Computed values

r2SCAN gives lithium trisilicate (Li2Si3O7) (C2, monoclinic) a net moment of 0.00 μB per atom. r2SCAN gives AlB2AsO6 (C2, monoclinic) a net moment of 0.00 μB per atom. r2SCAN gives Os2NiO6 (P-31c, trigonal) a net moment of 0.22 μB per atom. r2SCAN gives IrAg2Na2O4 (P4_2/m, tetragonal) a net moment of 0.00 μB per atom. r2SCAN predicts that BaNbS3 (P63/mmc) has a net moment of 0.00 μB per atom. r²SCAN+rVV10 gives LiK2AsS4 (I-42m, tetragonal) a net moment of 0.00 μB per atom. r2SCAN gives RhRuP (Pnma, orthorhombic) a net moment of 0.00 μB per atom. r²SCANh gives AuFrO2 (Cmcm, orthorhombic) a net moment of 0.00 μB per atom. r2SCAN predicts that Pd2MgLi3Si2 (R3m, rhombohedral) has a net moment of 0.00 μB per atom. r²SCAN+U predicts that Ti3Mn3O8 (Imm2, orthorhombic) has a net moment of 0.00 μB per atom. r²SCAN+rVV10 gives OsBiS (P2_1/c, monoclinic) a net moment of 0.00 μB per atom. r2SCAN gives Zr4BSe3 (P-3m1, trigonal) a net moment of 0.00 μB per atom.